DFT results

DFT-HSE06 gives Pr on Ag's site in AgGaGeS4 (I-4) (remark: 4f levels left out) a transition level above valence band (+2/0) of 1.60 eV, a transition level below conduction band (+2/0) of 1.47 eV, a transition level above valence band (0/-2) of 2.61 eV and a transition level below conduction band (0/-2) of 0.46 eV.
DFT-PBEsol gives sodium lithium ruthenium oxide (Na2Li3RuO4) (C2) a computed band gap of 0.48 eV.
DFT (LDA) predicts that intermetallic NbRu3 (R-3m) has a density of states within about 0.4 eV of the Fermi level of 1.073 states/eV per atom.
r²SCAN+rVV10 predicts that K2Zr3Cl9 (C2/m) has a field gradient Vzz (K) of 1.24 ×10²¹ V/m², a field gradient's asymmetry (K) of 0.76, a quadrupole coupling size (K) of 1.80 MHz and a highest NQR line (K) of 0.983 MHz.
DFT-PBEsol predicts that a neutral Li monovacancy (V(Li)) (site 2 of 2) in lithium silver manganese chloride (Li2AgMnCl6) (P1) (vs. pure elements, 30 atoms/cell) has a formation energy of 3.09 eV.
r²SCAN+rVV10 gives barium gold phosphide (Ba2AuP2) (C2/m) a reflectance (450 nm) of 39 %, a reflectance (550 nm) of 36 %, a reflectance (633 nm) of 37 % and a reflectance (650 nm) of 37 %.
r²SCANh predicts that STe3Zn4 (Pmc21) has a static dielectric constant of 9.7.
DFT (LDA) gives filled beta-cristobalite-type CsTaN2 (Fd-3m) a volume of 21.4 Å³ per atom.
DFT-r2SCAN gives a neutral Cu vacancy in BiCuOSe (P4/nmm) (Cu-rich) a unrelaxed formation energy of 0.18 eV.
DFT-HSE06 predicts that the tetragonal AgInSe2(103)/tetragonal CuGaTe2(103) heterointerface, fit 2 (remark: not checked against measurements) has a valence offset (film less substrate) of -0.76 eV and a conduction offset (film less substrate) of -1.08 eV.
DFT-r2SCAN gives calcium magnesium titanium oxide (CaMgTi2O6) (C2/c) a mean Bader basin volume (Ca) of 12.5 Å³, a mean Bader basin volume (Mg) of 5.5 Å³, a mean Bader basin volume (Ti) of 7.8 Å³ and a mean Bader basin volume (O) of 17.3 Å³.
r²SCAN+rVV10 with HSE06 band edges predicts that Cmcm InVO4(010) on R-3m KLaO2(0001) has a valence offset (film less substrate) of -3.69 eV and a conduction offset (film less substrate) of -4.18 eV.
r²SCAN+rVV10 predicts that magnesium aluminum selenide (Mg3Al2Se6) (R3) (T = 300 K) has a cubic forces at classical thermal displacements percent of harmonic of 20, a four phonon percent of heat carrying phonons scattering of 8 and a tunnelling percent of conductivity of 2.
DFT-r2SCAN gives LaTa2Ni9 (R-3m) a states at the Fermi level per eV per atom of its element (La 5d) of 0.38, a states at the Fermi level per eV per atom of its element (La 4f) of 0.047, a states at the Fermi level per eV per atom of its element (Ta 5d) of 1.08 and a states at the Fermi level per eV per atom of its element (Ni 3d) of 0.51.
LDA+U predicts that strontium vanadium palladium sulfide (SrV2PdS8) (P-3) has a lowest optical phonon at the zone centre (negative if imaginary) of 51.90 cm⁻¹.
DFT (LDA) gives GaSbSi (P-3m1) a volume of 24.9 Å³ per atom.